When monoclinic CuScGaO₄ (P2/m) is calculated with DFT-r2SCAN, the unit cell volume is 155.5 Å³ and the number of atoms in the cell is 14.
When AgInSn (P42/mmc) is calculated with DFT-r2SCAN, the unit cell volume (Z = 2) is 148.1 Å³.
When CsCl-type YMg is calculated with DFT-r2SCAN, the unit cell volume (2 atoms) is 55.59 Å³ and the volume per atom is 27.79 Å³.
When zinc-blende BN is calculated with PET-OMAD-S (machine-learned potential), the volume of the unit cell (8 atoms) is 46.86 Å³.
We ran DFT-PBEsol on cubic Pt₄Al₃Sn₅ (P4̄3m) and found that its cell volume V is 242.0 Å³ and its number of formula units Z is 1.
We ran MACE-MPA-0 (machine-learned potential) on rhombohedral Rh₃Se₈ (R3̄) and found that its volume of the unit cell (hexagonal axes) is 670.3 Å³, its number of atoms in the cell is 33 and its volume per atom is 20.31 Å³.
We ran DFT-r2SCAN on monoclinic Rb₃NpO₄(OH)₂·3H₂O (C2/c) and found that its unit-cell volume (Z = 4) is 1050 Å³.
We ran r2SCAN+U on orthorhombic SrCuMn₂O₅ (Pbcn) and found that its volume of the unit cell (36 atoms) is 409.0 Å³.